When electrons in Na₄SiO₄ (P1̄, #2) is calculated with r2SCAN + spin-orbit coupling, the 900 K Seebeck coefficient when doped to 1e+18 carriers per cubic centimeter is -542 μV K⁻¹, the 900 K Seebeck coefficient when doped to 1e+19 carriers per cubic centimeter is -345 μV K⁻¹ and the 900 K Seebeck coefficient when doped to 1e+20 carriers per cubic centimeter is -162 μV K⁻¹.
We ran HSE06 + spin-orbit coupling on holes in YBiO₄ (yttrium bismuth oxide) (I4₁/a, #88) and found that its 900 K Seebeck coefficient when doped to 1e+18 carriers per cubic centimeter is 901 μV K⁻¹, its 900 K Seebeck coefficient when doped to 1e+19 carriers per cubic centimeter is 703 μV K⁻¹, its 900 K Seebeck coefficient when doped to 1e+20 carriers per cubic centimeter is 504 μV K⁻¹ and its 900 K Seebeck coefficient when doped to 1e+21 carriers per cubic centimeter is 306 μV K⁻¹.
When electrons in NaHoS2 (R-3m) is calculated with r2SCAN + spin-orbit coupling, the 900 K Seebeck coefficient when doped to 1e+18 carriers per cubic centimeter is -680 μV K⁻¹, the 900 K Seebeck coefficient when doped to 1e+19 carriers per cubic centimeter is -482 μV K⁻¹, the 900 K Seebeck coefficient when doped to 1e+20 carriers per cubic centimeter is -288 μV K⁻¹ and the 900 K Seebeck coefficient when doped to 1e+21 carriers per cubic centimeter is -119 μV K⁻¹.
We ran HSE06 + spin-orbit coupling on electrons in CdO (F-43m) and found that its 900 K Seebeck coefficient when doped to 1e+18 carriers per cubic centimeter is -401 μV K⁻¹, its 900 K Seebeck coefficient when doped to 1e+19 carriers per cubic centimeter is -219 μV K⁻¹ and its 900 K Seebeck coefficient when doped to 1e+20 carriers per cubic centimeter is -82 μV K⁻¹.
We ran HSE06 + spin-orbit coupling on electrons in BaB₂Se₆ (Cmce, #64) and found that its 900 K Seebeck coefficient when doped to 1e+18 carriers per cubic centimeter is -738 μV K⁻¹, its 900 K Seebeck coefficient when doped to 1e+19 carriers per cubic centimeter is -540 μV K⁻¹, its 900 K Seebeck coefficient when doped to 1e+20 carriers per cubic centimeter is -342 μV K⁻¹ and its 900 K Seebeck coefficient when doped to 1e+21 carriers per cubic centimeter is -151 μV K⁻¹.
When holes in Cu₂SO₄ (Fddd, #70) is calculated with r2SCAN + spin-orbit coupling, the 900 K Seebeck coefficient when doped to 1e+18 carriers per cubic centimeter is 828 μV K⁻¹, the 900 K Seebeck coefficient when doped to 1e+19 carriers per cubic centimeter is 634 μV K⁻¹, the 900 K Seebeck coefficient when doped to 1e+20 carriers per cubic centimeter is 436 μV K⁻¹ and the 900 K Seebeck coefficient when doped to 1e+21 carriers per cubic centimeter is 236 μV K⁻¹.
We ran HSE06 + spin-orbit coupling on holes in SrHfO3 (P4/mbm) and found that its 900 K Seebeck coefficient when doped to 1e+18 carriers per cubic centimeter is 832 μV K⁻¹, its 900 K Seebeck coefficient when doped to 1e+19 carriers per cubic centimeter is 633 μV K⁻¹, its 900 K Seebeck coefficient when doped to 1e+20 carriers per cubic centimeter is 436 μV K⁻¹ and its 900 K Seebeck coefficient when doped to 1e+21 carriers per cubic centimeter is 247 μV K⁻¹.
When holes in BaTiAs₂O₈ (C2/m, #12) is calculated with HSE06 + spin-orbit coupling, the 900 K Seebeck coefficient when doped to 1e+18 carriers per cubic centimeter is 807 μV K⁻¹, the 900 K Seebeck coefficient when doped to 1e+19 carriers per cubic centimeter is 608 μV K⁻¹, the 900 K Seebeck coefficient when doped to 1e+20 carriers per cubic centimeter is 410 μV K⁻¹ and the 900 K Seebeck coefficient when doped to 1e+21 carriers per cubic centimeter is 213 μV K⁻¹.
When electrons in C₆H₄CdN₄S₂ (P2₁/m, #11) is calculated with r2SCAN + spin-orbit coupling (remark: The electrons are so heavy that they may hop rather than move in bands, which the calculation assumes), the 900 K Seebeck coefficient when doped to 1e+18 carriers per cubic centimeter is -774 μV K⁻¹, the 900 K Seebeck coefficient when doped to 1e+19 carriers per cubic centimeter is -575 μV K⁻¹, the 900 K Seebeck coefficient when doped to 1e+20 carriers per cubic centimeter is -376 μV K⁻¹ and the 900 K Seebeck coefficient when doped to 1e+21 carriers per cubic centimeter is -172 μV K⁻¹.
When electrons in Sr₆YRhB₆O₁₈ (R3̄, #148) is calculated with r2SCAN + spin-orbit coupling (remark: The electrons are so heavy that they may hop rather than move in bands, which the calculation assumes), the 900 K Seebeck coefficient when doped to 1e+18 carriers per cubic centimeter is -790 μV K⁻¹, the 900 K Seebeck coefficient when doped to 1e+19 carriers per cubic centimeter is -591 μV K⁻¹, the 900 K Seebeck coefficient when doped to 1e+20 carriers per cubic centimeter is -392 μV K⁻¹ and the 900 K Seebeck coefficient when doped to 1e+21 carriers per cubic centimeter is -186 μV K⁻¹.
We ran HSE06 + spin-orbit coupling on electrons in Ba₂HfO₄ (barium hafnium oxide) (I4/mmm, #139) and found that its 900 K Seebeck coefficient when doped to 1e+18 carriers per cubic centimeter is -612 μV K⁻¹, its 900 K Seebeck coefficient when doped to 1e+19 carriers per cubic centimeter is -416 μV K⁻¹, its 900 K Seebeck coefficient when doped to 1e+20 carriers per cubic centimeter is -239 μV K⁻¹ and its 900 K Seebeck coefficient when doped to 1e+21 carriers per cubic centimeter is -121 μV K⁻¹.
When holes in P-MoCu₂S₄ is calculated with r2SCAN + spin-orbit coupling (remark: The undoped crystal's own electrons and holes change the coefficient by 10 μV/K or more up to 10¹⁸ per cm³ at 900 K, and the second set's often at heavier doping and lower temperature too. Those values hang on the gap, and on giving electrons and holes the same relaxation time. r2SCAN usually makes a gap too narrow. HSE06 gives these bands a gap of 1.82 eV), the 900 K Seebeck coefficient when doped to 1e+18 carriers per cubic centimeter is 643 μV K⁻¹, the 900 K Seebeck coefficient when doped to 1e+19 carriers per cubic centimeter is 572 μV K⁻¹, the 900 K Seebeck coefficient when doped to 1e+20 carriers per cubic centimeter is 376 μV K⁻¹ and the 900 K Seebeck coefficient when doped to 1e+21 carriers per cubic centimeter is 188 μV K⁻¹.
We ran r2SCAN + spin-orbit coupling on electrons in SrBiF₇ (strontium bismuth fluoride) (P2₁/m, #11) and found that its 900 K Seebeck coefficient when doped to 1e+18 carriers per cubic centimeter is -633 μV K⁻¹, its 900 K Seebeck coefficient when doped to 1e+19 carriers per cubic centimeter is -435 μV K⁻¹, its 900 K Seebeck coefficient when doped to 1e+20 carriers per cubic centimeter is -243 μV K⁻¹ and its 900 K Seebeck coefficient when doped to 1e+21 carriers per cubic centimeter is -81 μV K⁻¹.
When electrons in layered RhLiO₂ is calculated with r2SCAN + spin-orbit coupling, the 900 K Seebeck coefficient when doped to 1e+18 carriers per cubic centimeter is -817 μV K⁻¹, the 900 K Seebeck coefficient when doped to 1e+19 carriers per cubic centimeter is -619 μV K⁻¹, the 900 K Seebeck coefficient when doped to 1e+20 carriers per cubic centimeter is -421 μV K⁻¹ and the 900 K Seebeck coefficient when doped to 1e+21 carriers per cubic centimeter is -229 μV K⁻¹.
When holes in Cd₄ZnTe₅ (cadmium zinc telluride) (R3m, #160) is calculated with HSE06 + spin-orbit coupling, the 900 K Seebeck coefficient when doped to 1e+18 carriers per cubic centimeter is 604 μV K⁻¹, the 900 K Seebeck coefficient when doped to 1e+19 carriers per cubic centimeter is 407 μV K⁻¹, the 900 K Seebeck coefficient when doped to 1e+20 carriers per cubic centimeter is 221 μV K⁻¹ and the 900 K Seebeck coefficient when doped to 1e+21 carriers per cubic centimeter is 83 μV K⁻¹.
When electrons in scheelite-type ZnCaF₄ is calculated with r2SCAN + spin-orbit coupling, the 900 K Seebeck coefficient when doped to 1e+18 carriers per cubic centimeter is -565 μV K⁻¹, the 900 K Seebeck coefficient when doped to 1e+19 carriers per cubic centimeter is -368 μV K⁻¹ and the 900 K Seebeck coefficient when doped to 1e+20 carriers per cubic centimeter is -181 μV K⁻¹.
When holes in BaGa2Te4 (Cccm) is calculated with r2SCAN + spin-orbit coupling (remark: The undoped crystal's own electrons and holes change the coefficient by 10 μV/K or more up to 10¹⁸ per cm³ at 600 K and up to 10¹⁹ at 900 K, and the second set's often at heavier doping and lower temperature too. Those values, of which some even have their sign reversed, hang on the gap, and on giving electrons and holes the same relaxation time. r2SCAN usually makes a gap too narrow. HSE06 gives these bands a gap of 0.95 eV), the 900 K Seebeck coefficient when doped to 1e+18 carriers per cubic centimeter is -49 μV K⁻¹, the 900 K Seebeck coefficient when doped to 1e+19 carriers per cubic centimeter is 423 μV K⁻¹, the 900 K Seebeck coefficient when doped to 1e+20 carriers per cubic centimeter is 283 μV K⁻¹ and the 900 K Seebeck coefficient when doped to 1e+21 carriers per cubic centimeter is 106 μV K⁻¹.
We ran HSE06 + spin-orbit coupling on holes in Cu₃AsSeS₃ (Cm, #8) and found that its 900 K Seebeck coefficient when doped to 1e+18 carriers per cubic centimeter is 57 μV K⁻¹, its 900 K Seebeck coefficient when doped to 1e+19 carriers per cubic centimeter is 242 μV K⁻¹, its 900 K Seebeck coefficient when doped to 1e+20 carriers per cubic centimeter is 306 μV K⁻¹ and its 900 K Seebeck coefficient when doped to 1e+21 carriers per cubic centimeter is 143 μV K⁻¹.
We ran r2SCAN + spin-orbit coupling on holes in TlTbSe₂ (thallium terbium selenide) (R3̄m, #166) and found that its 900 K Seebeck coefficient when doped to 1e+18 carriers per cubic centimeter is 487 μV K⁻¹, its 900 K Seebeck coefficient when doped to 1e+19 carriers per cubic centimeter is 293 μV K⁻¹ and its 900 K Seebeck coefficient when doped to 1e+20 carriers per cubic centimeter is 127 μV K⁻¹.
When electrons in chalcopyrite BeSiN₂ is calculated with r2SCAN + spin-orbit coupling, the 900 K Seebeck coefficient when doped to 1e+18 carriers per cubic centimeter is -593 μV K⁻¹, the 900 K Seebeck coefficient when doped to 1e+19 carriers per cubic centimeter is -397 μV K⁻¹, the 900 K Seebeck coefficient when doped to 1e+20 carriers per cubic centimeter is -213 μV K⁻¹ and the 900 K Seebeck coefficient when doped to 1e+21 carriers per cubic centimeter is -72 μV K⁻¹.
When holes in Pm2O3 (P-3m1) is calculated with r2SCAN + spin-orbit coupling, the 900 K Seebeck coefficient when doped to 1e+18 carriers per cubic centimeter is 877 μV K⁻¹, the 900 K Seebeck coefficient when doped to 1e+19 carriers per cubic centimeter is 678 μV K⁻¹, the 900 K Seebeck coefficient when doped to 1e+20 carriers per cubic centimeter is 481 μV K⁻¹ and the 900 K Seebeck coefficient when doped to 1e+21 carriers per cubic centimeter is 290 μV K⁻¹.
We ran HSE06 + spin-orbit coupling on electrons in BaTi₆O₁₃ (barium titanium oxide) (P1̄, #2) (remark: The electrons are so heavy that they may hop rather than move in bands, which the calculation assumes) and found that its 900 K Seebeck coefficient when doped to 1e+18 carriers per cubic centimeter is -819 μV K⁻¹, its 900 K Seebeck coefficient when doped to 1e+19 carriers per cubic centimeter is -620 μV K⁻¹, its 900 K Seebeck coefficient when doped to 1e+20 carriers per cubic centimeter is -422 μV K⁻¹ and its 900 K Seebeck coefficient when doped to 1e+21 carriers per cubic centimeter is -224 μV K⁻¹.
We ran HSE06 + spin-orbit coupling on holes in monazite-type VLaO₄ and found that its 900 K Seebeck coefficient when doped to 1e+18 carriers per cubic centimeter is 806 μV K⁻¹, its 900 K Seebeck coefficient when doped to 1e+19 carriers per cubic centimeter is 607 μV K⁻¹, its 900 K Seebeck coefficient when doped to 1e+20 carriers per cubic centimeter is 409 μV K⁻¹ and its 900 K Seebeck coefficient when doped to 1e+21 carriers per cubic centimeter is 214 μV K⁻¹.
When electrons in SnSr₂SeS₃ (Ama2, #40) is calculated with HSE06 + spin-orbit coupling, the 900 K Seebeck coefficient when doped to 1e+18 carriers per cubic centimeter is -592 μV K⁻¹, the 900 K Seebeck coefficient when doped to 1e+19 carriers per cubic centimeter is -396 μV K⁻¹, the 900 K Seebeck coefficient when doped to 1e+20 carriers per cubic centimeter is -216 μV K⁻¹ and the 900 K Seebeck coefficient when doped to 1e+21 carriers per cubic centimeter is -84 μV K⁻¹.